Computed values

| formula | symmetry | system | functional | remark | result |
|---|---|---|---|---|---|
| Ta₃IrK₂O₁₂ | R3̄m, #166 | - | DFT-r2SCAN | - | field gradient Vzz (K) 0.56 ×10²¹ V/m²; field gradient's asymmetry (K) 0.00; quadrupole coupling size (K) 0.818 MHz; highest NQR line (K) 0.409 MHz; field gradient Vzz (Ta) 19.4 ×10²¹ V/m²; field gradient's asymmetry (Ta) 0.05 |
| Hf2MoPtSi2 | Pmc21 | (010) surface, 15.4 Å film | r²SCAN+SOC | - | density of states within about 0.2 eV of the Fermi level 0.701 states/eV per atom |
| C28H22CuN8O6 | P-1 | (101) surface, ending in H (out of CuH6O2) over H (out of H2O), CH (out of C2H3), CN (out of C2N), N, C2H (out of C3H2), half a plane of C, CH, half a plane of C, N, CH (out of C3H2), C2N, C (out of C2N), CH2 (out of C2H3), C, CO, HO (out of H2O), CuH5O2 (out of CuH6O2) and H2O | r²SCAN+rVV10 | - | surface energy 0.25 J/m² |
| C₃H₄KN₃OS₃ | P1̄, #2 | - | r²SCAN+rVV10 | - | hole mass (at 2° from the normal to the bc plane) 3.5 m_e; hole mass (at 2° from c) 5.2 m_e |
| AuCsS₃ | C2/c, #15 | - | r²SCAN+rVV10 | - | mean phonon frequency (Cs) 53 cm-1; mean phonon frequency (Au) 78 cm-1; mean phonon frequency (S) 238 cm-1 |
| LaAg₃(CN)₆·3H₂O | P6₃/mcm, #193 | - | r²SCAN+rVV10 | - | mean phonon frequency (Ag) 96 cm-1; mean phonon frequency (La) 136 cm-1; mean phonon frequency (C) 634 cm-1; mean phonon frequency (O) 380 cm-1; mean phonon frequency (N) 528 cm-1; mean phonon frequency (H) 1623 cm-1 |
| ScBiBa₂O₆ | Fm3̄m, #225 | - | DFT-r2SCAN | - | energy above hull 0.0 meV/atom; cohesive energy 5.42 eV/atom; density 7.04 g/cm³; formation energy with spin-orbit coupling -2.630 eV/atom |
| MgCd3Se4 | P-43m | interstitial Cd | r²SCAN+rVV10 with HSE06 band edges | further charges may be stable | transition level above valence band (+2/+1) 1.94 eV; transition level below conduction band (+2/+1) 0.10 eV; transition level above valence band (+1/0) 2.01 eV; transition level below conduction band (+1/0) 0.02 eV |
| C8H6ClNO2 | P212121 | - | r²SCAN+rVV10 | - | hole mass (along a) 2.0 m_e; hole mass (along b) 32 m_e |
| TiTlK₂Cl₆ | P1̄, #2 | - | DFT-HSE06 | - | sizes of the largest moments within atomic spheres (Ti) 0.82 μB |
| La4Mo2O11 | P42/n | - | DFT-HSE06 | - | calculated least direct gap 2.30 eV |
| ZnMg₃Se₄ | P4̄3m, #215 | Li dopant on a Mg site | r²SCAN+rVV10 with HSE06 band edges | further charges may be stable | zero phonon line (electron capture at charge 0) 2.36 eV; relaxation energy (electron capture at charge 0) 0.65 eV; mean phonon energy (electron capture at charge 0) 26 meV; lower bound on the Huang Rhys factor (electron capture at charge 0) 24.9; classical barrier to nonradiative capture (electron capture at charge 0) 1.11 eV; emission peak if radiative (electron capture at charge 0) 1.71 eV |